Simulation summary

According to BLYP, orthorhombic Fe₅PtPdNi₃ (Amm2) (remark: another spin order may be lower) has a total spin moment of 16.19 μB per formula unit.
According to r2SCAN, Ti3CrCN3 (Cm) (remark: another spin order may be lower) has a total magnetic moment per formula unit of 1.68 μB.
At the PBEsol level, trigonal gadolinium oxyselenide (Gd₂O₂Se) (P3̄m1) (remark: other calculations of this phase find no net moment) shows a magnetic moment of 14.0 μB/formula unit.
According to r2SCAN, Hf4NbSn3 (I4/mcm) has a magnetic moment of 0.00 μB per formula unit.
According to optB88-vdW, monoclinic CaMnS₂O₈ (C2/m) (remark: other calculations of this phase find no net moment) has a magnetic moment per formula unit of 5.00 μB.
According to rMS-RPBEl, tetragonal V₂FeCo (P4/mmm) has a net magnetic moment of 2.68 μB/formula unit.
At the r2SCAN level, monoclinic tin selenohypodiphosphate (Sn₂P₂Se₆) (P2₁/c) shows a total magnetic moment of 0.00 μB/formula unit.
At the r2SCAN level, RbCrF4 (P4/mmm) shows a magnetic moment per formula unit of 0.00 μB.
At the r2SCAN+U level, monoclinic Sr₂MnSn₂O₈ (C2/m) shows a total spin moment per formula unit of 0.00 μB.
At the PBE level, cubic ZnMn₂Se₄ (Fd3̄m) shows a total magnetic moment of 7.63 μB/formula unit.
According to PBEsol+U, monoclinic Li₂MnSnS₄ (Pc) (remark: other calculations of this phase find no net moment) has a total magnetic moment per formula unit of 5.00 μB.
According to r2SCAN, rhombohedral Sc₂PS (R3̄m) has a total magnetic moment of 0.00 μB/formula unit.